First-principles data

Compound; Space group; System; Method; Remark; Result
Co3NiB4; Pm; -; r²SCAN; -; "energy above hull 6 meV/atom; cohesive energy 5.73 eV/atom; states at Fermi level 0.37 per eV per atom; unenhanced Sommerfeld coefficient 6.88 mJ/(mol K²); density 7.56 g/cm³"
Ba4IrO6; R-3c; -; r²SCAN; -; "volume at 300 K 17.66 Å³/atom; density at 300 K 7.16 g/cm³; static bulk modulus 87 GPa; bulk modulus at 0 K 85 GPa; bulk modulus at 300 K 82 GPa; heat capacity at constant pressure at 300 K 243 J/(mol K)"
Ba2Cu2IrO6; R-3m; -; r²SCAN; -; "energy above hull 68 meV/atom; cohesive energy 4.87 eV/atom; states at Fermi level 0.27 per eV per atom; unenhanced Sommerfeld coefficient 7.0 mJ/(mol K²); density 7.34 g/cm³; formation energy with spin-orbit coupling -1.609 eV/atom"
ordered ZrSeBr0.5Cl0.5; Pmm2; -; r2SCAN+rVV10; -; "energy above hull 9 meV/atom; cohesive energy 5.07 eV/atom; states at Fermi level 0.42 per eV per atom; unenhanced Sommerfeld coefficient 2.94 mJ/(mol K²); density 5.07 g/cm³"
Cu13MnGe3S16; P-43n; -; r²SCAN; -; "energy above hull 0.0 meV/atom; cohesive energy 3.86 eV/atom; states at Fermi level 0.39 per eV per atom; unenhanced Sommerfeld coefficient 30.4 mJ/(mol K²); density 4.60 g/cm³"
amorphous W55P24Si21; -; -; r²SCAN; a learned potential made the glass; "vibrational entropy at 300 K 3.57 k_B per atom; zero-point energy 41.1 meV/atom"
Mn3Ni12Ag; P4/mmm; -; r²SCAN; -; "energy above hull 72 meV/atom; cohesive energy 4.35 eV/atom; states at Fermi level 0.60 per eV per atom; unenhanced Sommerfeld coefficient 22.7 mJ/(mol K²); density 8.89 g/cm³"
Ca8NiN2; C2/m; -; r²SCAN; -; "energy above hull 119 meV/atom; cohesive energy 3.20 eV/atom; states at Fermi level 0.50 per eV per atom; unenhanced Sommerfeld coefficient 13.0 mJ/(mol K²); density 2.26 g/cm³"
BaVO2(PO4); P21/c; -; r²SCAN; -; "vibrational entropy (50 K) 16.2 J/(mol K); vibrational entropy (100 K) 49.5 J/(mol K); vibrational entropy (200 K) 116.1 J/(mol K); vibrational entropy (298 K) 171.0 J/(mol K); vibrational entropy (600 K) 296.1 J/(mol K); vibrational entropy (1000 K) 401.4 J/(mol K)"
VW8; I4/mmm; -; PBEsol+DMFT; -; electronic heat capacity coefficient γ 8.910 mJ/(mol K²)
amorphous W70Al30; -; -; r²SCAN; "a learned potential made the glass; some cells are partly ordered"; "states at Fermi level 0.52 per eV per atom; bare Sommerfeld coefficient 1.4 ×10⁻⁴ k_B/K per atom"
Ba3In2Si3; Cmcm; -; r²SCAN; -; "energy above hull 128 meV/atom; cohesive energy 3.54 eV/atom; states at Fermi level 0.21 per eV per atom; unenhanced Sommerfeld coefficient 3.92 mJ/(mol K²); density 4.98 g/cm³"
Rh2Al3; P-3m1; -; PBEsol+DMFT; -; electronic heat capacity coefficient γ 7.205 mJ/(mol K²)
WMnCo2; Fm-3m; -; r²SCAN; -; "energy above hull 42 meV/atom; cohesive energy 5.23 eV/atom; states at Fermi level 0.27 per eV per atom; unenhanced Sommerfeld coefficient 2.52 mJ/(mol K²); density 11.69 g/cm³; formation energy with spin-orbit coupling -0.062 eV/atom"
Mg5MnPt6; Immm; -; r²SCAN; -; "energy above hull 12 meV/atom; cohesive energy 4.70 eV/atom; states at Fermi level 0.22 per eV per atom; unenhanced Sommerfeld coefficient 6.2 mJ/(mol K²); density 12.13 g/cm³; formation energy with spin-orbit coupling -0.837 eV/atom"
RhCo4(0001) slab; R-3m; d_slab = 10.1 Å; PBEsol+DMFT; -; electronic heat capacity coefficient γ 90.00 mJ/(mol K²)
Ni4GeB; C2/c; -; r²SCAN; -; "energy above hull 45 meV/atom; cohesive energy 5.02 eV/atom; states at Fermi level 0.53 per eV per atom; unenhanced Sommerfeld coefficient 7.44 mJ/(mol K²); density 8.57 g/cm³"
La3Rh2Cu2Ge4; Immm; -; r²SCAN; -; "energy above hull 2 meV/atom; cohesive energy 5.02 eV/atom; states at Fermi level 0.54 per eV per atom; unenhanced Sommerfeld coefficient 14.1 mJ/(mol K²); density 7.74 g/cm³"
Ba3Ir2Zn; P21/c; -; r²SCAN; -; "energy above hull 47 meV/atom; cohesive energy 3.91 eV/atom; states at Fermi level 0.42 per eV per atom; unenhanced Sommerfeld coefficient 5.94 mJ/(mol K²); density 7.60 g/cm³; formation energy with spin-orbit coupling -0.256 eV/atom"
La3YMg4; P4/mmm; -; r²SCAN; -; "energy above hull 4 meV/atom; cohesive energy 2.96 eV/atom; states at Fermi level 0.85 per eV per atom; unenhanced Sommerfeld coefficient 16.08 mJ/(mol K²); density 4.10 g/cm³"
Ba3Zr2TiO9; P-3m1; -; r²SCAN; -; "isochoric heat capacity (50 K) 61 J/(mol K); isochoric heat capacity (100 K) 153 J/(mol K); isochoric heat capacity (200 K) 262 J/(mol K); isochoric heat capacity (298 K) 310 J/(mol K); isochoric heat capacity (600 K) 356 J/(mol K); isochoric heat capacity (1000 K) 368 J/(mol K)"
ZrCrFe; C2/m; -; r²SCAN; -; "energy above hull 107 meV/atom; cohesive energy 4.61 eV/atom; states at Fermi level 0.69 per eV per atom; unenhanced Sommerfeld coefficient 4.86 mJ/(mol K²); density 7.07 g/cm³"
K2Hg2Bi; Immm; -; r2SCAN+rVV10; -; "energy above hull 13 meV/atom; cohesive energy 1.54 eV/atom; states at Fermi level 0.27 per eV per atom; unenhanced Sommerfeld coefficient 3.15 mJ/(mol K²); density 6.85 g/cm³; formation energy with spin-orbit coupling -0.380 eV/atom"
Hf2FePtSb2; I-42d; -; r²SCAN; -; "vibrational entropy (50 K) 19.2 J/(mol K); vibrational entropy (100 K) 69.6 J/(mol K); vibrational entropy (200 K) 151.8 J/(mol K); vibrational entropy (298 K) 207.0 J/(mol K); vibrational entropy (600 K) 309.0 J/(mol K); vibrational entropy (1000 K) 384.6 J/(mol K)"
Pd6Au3Sb; P21/m; -; r²SCAN; -; "energy above hull 14 meV/atom; cohesive energy 3.97 eV/atom; states at Fermi level 0.34 per eV per atom; unenhanced Sommerfeld coefficient 8.1 mJ/(mol K²); density 13.74 g/cm³; formation energy with spin-orbit coupling -0.226 eV/atom"
Ca5Sb2Te2; Cmce; -; r2SCAN+rVV10; -; "isochoric heat capacity (50 K) 92.7 J/(mol K); isochoric heat capacity (100 K) 167.4 J/(mol K); isochoric heat capacity (200 K) 207.0 J/(mol K); isochoric heat capacity (298 K) 216.0 J/(mol K); isochoric heat capacity (600 K) 222.3 J/(mol K); isochoric heat capacity (1000 K) 224.1 J/(mol K)"
SrV4O9; P4/n; -; r2SCAN+U; -; "vibrational entropy (50 K) 17 J/(mol K); vibrational entropy (100 K) 62 J/(mol K); vibrational entropy (200 K) 167 J/(mol K); vibrational entropy (298 K) 259 J/(mol K); vibrational entropy (600 K) 461 J/(mol K); vibrational entropy (1000 K) 629 J/(mol K)"
CaZr2Ru2; I4/mmm; -; PBEsol+DMFT; -; electronic heat capacity coefficient γ 7.170 mJ/(mol K²)
ordered Ta0.5Nb0.5MoB2; Amm2; -; r²SCAN; -; "energy above hull 0.0 meV/atom; cohesive energy 7.00 eV/atom; states at Fermi level 0.39 per eV per atom; unenhanced Sommerfeld coefficient 3.64 mJ/(mol K²); density 9.79 g/cm³; formation energy with spin-orbit coupling -0.701 eV/atom"
amorphous Al47Y26Si14B13 oxynitride with 32% N; -; -; r2SCAN+rVV10; a learned potential made the glass; "vibrational entropy at 300 K 1.78 k_B per atom; zero-point energy 91.3 meV/atom"
Ca10V3O12(PO4)3F2; P-6; -; r²SCAN; -; "vibrational entropy (50 K) 55 J/(mol K); vibrational entropy (100 K) 214 J/(mol K); vibrational entropy (200 K) 554 J/(mol K); vibrational entropy (298 K) 832 J/(mol K); vibrational entropy (600 K) 1436 J/(mol K); vibrational entropy (1000 K) 1936 J/(mol K)"
La2Ni4ZnSb3; P-4m2; -; r²SCAN; -; "energy above hull 18 meV/atom; cohesive energy 4.27 eV/atom; states at Fermi level 0.51 per eV per atom; unenhanced Sommerfeld coefficient 12.0 mJ/(mol K²); density 8.10 g/cm³; formation energy with spin-orbit coupling -0.708 eV/atom"